GaN, Al(Ga) by hybrid DFT (HSE06) -> M_tot (q = 0) 0 Bohr magnetons